At the r2SCAN level, Mn3PdS6 (space group No. 148) shows a principal EFG component V_zz at the S site of 5.70 ×10²¹ V/m², an asymmetry parameter of the electric field gradient at S of 0.09, a magnitude of the S quadrupole coupling constant of 9.57 MHz and a highest nuclear quadrupole resonance frequency of sulfur of 4.79 MHz.
According to r2SCAN, anhydrite-type NaClO4 has a principal EFG component V_zz at the Na site of -0.36 ×10²¹ V/m², an asymmetry parameter of the electric field gradient at Na of 0.65, a magnitude of the Na quadrupole coupling constant of 0.912 MHz, a highest nuclear quadrupole resonance frequency of sodium of 0.487 MHz, a principal EFG component V_zz at the Cl site of 0.69 ×10²¹ V/m² and an asymmetry parameter of the electric field gradient at Cl of 0.58.
According to r2SCAN, CaGeO3 (space group No. 148) has a principal EFG component V_zz at the Ca site of 0.113 ×10²¹ V/m², an asymmetry parameter of the electric field gradient at Ca of 0.00, a magnitude of the Ca quadrupole coupling constant of 0.111 MHz, a highest nuclear quadrupole resonance frequency of calcium of 0.024 MHz, a principal EFG component V_zz at the Ge site of 0.83 ×10²¹ V/m² and an asymmetry parameter of the electric field gradient at Ge of 0.00.
According to r²SCAN+U, MnVO3 (space group Cmcm) has a principal EFG component V_zz at the Mn site of 1.38 ×10²¹ V/m², an asymmetry parameter of the electric field gradient at Mn of 0.80, a magnitude of the Mn quadrupole coupling constant of 11.0 MHz, a highest nuclear quadrupole resonance frequency of manganese of 3.01 MHz, a principal EFG component V_zz at the V site of 7.73 ×10²¹ V/m² and an asymmetry parameter of the electric field gradient at V of 0.06.
According to r2SCAN, CaRuGe3 (space group I4mm) has a principal EFG component V_zz at the Ca site of 0.63 ×10²¹ V/m², an asymmetry parameter of the electric field gradient at Ca of 0.00, a magnitude of the Ca quadrupole coupling constant of 0.624 MHz, a highest nuclear quadrupole resonance frequency of calcium of 0.134 MHz, a principal EFG component V_zz at the Ru site of 2.49 ×10²¹ V/m² and an asymmetry parameter of the electric field gradient at Ru of 0.00.
At the r2SCAN level, Nb14WFe (space group No. 65) shows a principal EFG component V_zz at the W site of 15.7 ×10²¹ V/m² and an asymmetry parameter of the electric field gradient at W of 0.44.
At the r²SCAN+rVV10 level, Fr2TlYI6 (space group No. 225) shows a principal EFG component V_zz at the Fr site of 0.00 ×10²¹ V/m², a principal EFG component V_zz at the Tl site of 0.00 ×10²¹ V/m², a principal EFG component V_zz at the Y site of 0.00 ×10²¹ V/m², a principal EFG component V_zz at the I site of 16.1 ×10²¹ V/m², an asymmetry parameter of the electric field gradient at I of 0.00 and a magnitude of the I quadrupole coupling constant of 268 MHz.
At the r²SCAN+rVV10 level, Rb2HgTe2 (space group No. 72) shows a principal EFG component V_zz at the Rb site of 2.33 ×10²¹ V/m², an asymmetry parameter of the electric field gradient at Rb of 0.66, a magnitude of the Rb quadrupole coupling constant of 7.52 MHz, a highest nuclear quadrupole resonance frequency of rubidium of 4.02 MHz, a principal EFG component V_zz at the Te site of -33.9 ×10²¹ V/m² and an asymmetry parameter of the electric field gradient at Te of 0.09.
At the r2SCAN level, NbMnSi (space group No. 62) shows a principal EFG component V_zz at the Nb site of -2.11 ×10²¹ V/m², an asymmetry parameter of the electric field gradient at Nb of 0.68, a magnitude of the Nb quadrupole coupling constant of 16.4 MHz, a highest nuclear quadrupole resonance frequency of niobium of 2.62 MHz, a principal EFG component V_zz at the Mn site of -1.24 ×10²¹ V/m² and an asymmetry parameter of the electric field gradient at Mn of 0.72.
At the r2SCAN level, BaCaAu2In (space group No. 119) shows a principal EFG component V_zz at the Ba site of 7.37 ×10²¹ V/m², an asymmetry parameter of the electric field gradient at Ba of 0.00, a magnitude of the Ba quadrupole coupling constant of 42.1 MHz, a highest nuclear quadrupole resonance frequency of barium of 21.0 MHz, a principal EFG component V_zz at the Ca site of 2.46 ×10²¹ V/m² and an asymmetry parameter of the electric field gradient at Ca of 0.00.
At the r2SCAN level, SrLaPd5Ge2 (space group No. 123) shows a principal EFG component V_zz at the Sr site of 0.66 ×10²¹ V/m², an asymmetry parameter of the electric field gradient at Sr of 0.00, a magnitude of the Sr quadrupole coupling constant of 4.90 MHz, a highest nuclear quadrupole resonance frequency of strontium of 0.816 MHz, a principal EFG component V_zz at the La site of -6.51 ×10²¹ V/m² and an asymmetry parameter of the electric field gradient at La of 0.00.
At the r2SCAN level, Mg3Rh2PtZn3 (space group No. 189) shows a principal EFG component V_zz at the Mg site of -1.62 ×10²¹ V/m², an asymmetry parameter of the electric field gradient at Mg of 0.87, a magnitude of the Mg quadrupole coupling constant of 7.79 MHz, a highest nuclear quadrupole resonance frequency of magnesium of 2.10 MHz, a principal EFG component V_zz at the Rh site of -9.52 ×10²¹ V/m² and an asymmetry parameter of the electric field gradient at Rh of 0.00.
According to r2SCAN, Nb2AuZn (space group P21/m) has a principal EFG component V_zz at the Zn site of -1.01 ×10²¹ V/m², an asymmetry parameter of the electric field gradient at Zn of 0.94, a magnitude of the Zn quadrupole coupling constant of 2.97 MHz and a highest nuclear quadrupole resonance frequency of zinc of 0.792 MHz.
According to r²SCAN+rVV10, K2CeBr2Cl4 (space group No. 12) has a principal EFG component V_zz at the Br site of 6.06 ×10²¹ V/m², an asymmetry parameter of the electric field gradient at Br of 0.27, a magnitude of the Br quadrupole coupling constant of 45.2 MHz, a highest nuclear quadrupole resonance frequency of bromine of 22.9 MHz, a principal EFG component V_zz at the Cl site of 2.20 ×10²¹ V/m² and an asymmetry parameter of the electric field gradient at Cl of 0.31.
At the r2SCAN level, LiCa2CuN2 (space group P42/mnm) shows a principal EFG component V_zz at the N site of 1.71 ×10²¹ V/m², an asymmetry parameter of the electric field gradient at N of 0.73, a magnitude of the N quadrupole coupling constant of 0.844 MHz and a highest nuclear quadrupole resonance frequency of nitrogen of 0.788 MHz.
At the r²SCAN+U level, Ac2ScVO6 (space group P21/c) shows a principal EFG component V_zz at the Sc site of 0.66 ×10²¹ V/m², an asymmetry parameter of the electric field gradient at Sc of 0.78, a magnitude of the Sc quadrupole coupling constant of 3.53 MHz, a highest nuclear quadrupole resonance frequency of scandium of 0.709 MHz, a principal EFG component V_zz at the Ac site of -21.1 ×10²¹ V/m² and an asymmetry parameter of the electric field gradient at Ac of 0.39.
According to r²SCAN+U, MgCr3(SO4)6 (space group No. 1) has a principal EFG component V_zz at the Mg site of -2.02 ×10²¹ V/m², an asymmetry parameter of the electric field gradient at Mg of 0.79, a magnitude of the Mg quadrupole coupling constant of 9.72 MHz and a highest nuclear quadrupole resonance frequency of magnesium of 2.66 MHz.
At the r²SCAN+rVV10 level, K2HfBr4Cl2 (space group No. 12) shows a principal EFG component V_zz at the Cl site of 4.72 ×10²¹ V/m², an asymmetry parameter of the electric field gradient at Cl of 0.19, a magnitude of the Cl quadrupole coupling constant of 9.32 MHz and a highest nuclear quadrupole resonance frequency of chlorine of 4.69 MHz.
According to r2SCAN, AmPN3 (space group No. 20) has a principal EFG component V_zz at the P site of 1.71 ×10²¹ V/m² and an asymmetry parameter of the electric field gradient at P of 0.00.
According to r2SCAN, LuScIn (space group No. 194) has a principal EFG component V_zz at the Lu site of -6.82 ×10²¹ V/m², an asymmetry parameter of the electric field gradient at Lu of 0.00, a magnitude of the Lu quadrupole coupling constant of 576 MHz, a highest nuclear quadrupole resonance frequency of lutetium of 123 MHz, a principal EFG component V_zz at the Sc site of 1.92 ×10²¹ V/m² and an asymmetry parameter of the electric field gradient at Sc of 0.00.
At the r²SCAN+rVV10 level, CaTi4Te8 (space group No. 166) shows a principal EFG component V_zz at the Ca site of -0.51 ×10²¹ V/m², an asymmetry parameter of the electric field gradient at Ca of 0.00, a magnitude of the Ca quadrupole coupling constant of 0.501 MHz and a highest nuclear quadrupole resonance frequency of calcium of 0.107 MHz.
According to r2SCAN, MoMnFe4 (space group No. 216) has a principal EFG component V_zz at the Mo site of 0.00 ×10²¹ V/m², a principal EFG component V_zz at the Mn site of 0.00 ×10²¹ V/m², a principal EFG component V_zz at the Fe site of -6.83 ×10²¹ V/m² and an asymmetry parameter of the electric field gradient at Fe of 0.00.
At the r²SCAN+rVV10 level, Ca2MgAs2 (space group No. 36) shows a principal EFG component V_zz at the Mg site of 0.92 ×10²¹ V/m², an asymmetry parameter of the electric field gradient at Mg of 0.77, a magnitude of the Mg quadrupole coupling constant of 4.45 MHz and a highest nuclear quadrupole resonance frequency of magnesium of 1.22 MHz.
At the r2SCAN level, MoPdPt14 (space group P4/mmm) shows a principal EFG component V_zz at the Pd site of 1.59 ×10²¹ V/m², an asymmetry parameter of the electric field gradient at Pd of 0.00, a magnitude of the Pd quadrupole coupling constant of 25.4 MHz and a highest nuclear quadrupole resonance frequency of palladium of 7.63 MHz.